| Crystal | Space group | Functional | Remark | Result |
|---|---|---|---|---|
| MgRhCo2C | P4/mmm, No. 123 | r2SCAN meta-GGA | doubtful | cell volume (Z = 1) 58.23 Å³ |
| UBN | Cmcm, No. 63 | PET-MAD-S 1.6 (machine-learned potential) | - | unit-cell volume (Z = 4) 141.7 Å³ |
| Hf3NbCN3 | P4/mmm, No. 123 | HISS | - | unit cell volume 91.48 Å³; number of atoms in the cell 8 |
| MoO3 | P63cm, No. 185 | r2SCAN+U | - | volume of the unit cell (Z = 6) 366.2 Å³ |
| Nb3Ir | Pm-3n, No. 223 | r2SCAN meta-GGA | - | unit cell volume 136.6 Å³; number of atoms in the cell 8 |
| CdAlNO | Pmc21, No. 26 | GGA-PBEsol | - | volume of the conventional unit cell (Z = 2) 102.2 Å³ |
| PtNi2Cu3 | P3m1 | GGA-PBEsol | - | unit cell volume (6 atoms) 71.09 Å³ |
| LaCu4Pd | F-43m | HSE06 hybrid DFT | - | unit-cell volume 379.4 Å³; number of atoms in the cell 24 |
| ScZrRh2 | Fm-3m, No. 225 | GGA-PBEsol | - | unit cell volume (16 atoms) 268.2 Å³ |
| high-temperature LiBH4 | - | r2SCAN meta-GGA | - | unit cell volume 109.7 Å³; number of atoms in the cell 12 |
| LaBrI2 | P21/m, No. 11 | GGA-PBEsol | - | volume of the conventional unit cell (8 atoms) 280.3 Å³ |
| KYSiS4 | P21, No. 4 | r2SCAN meta-GGA | - | conventional cell volume (14 atoms) 347.6 Å³ |
| InAlO3 | P63/mmc, No. 194 | WC | - | cell volume V (Z = 2) 110.9 Å³ |
| wolframite-type GaNbO4 | - | r2SCAN meta-GGA | - | cell volume V 127.7 Å³; number of atoms in the cell 12 |
| tetragonal SrSnO3 | I4/mcm, No. 140 | PET-OMat-S (machine-learned potential) | - | unit-cell volume (20 atoms) 275.2 Å³ |
| rock-salt SrTe | Fm-3m | CHGNet 0.3.0 (machine-learned potential) | - | unit-cell volume 301.4 Å³; number of formula units Z 4 |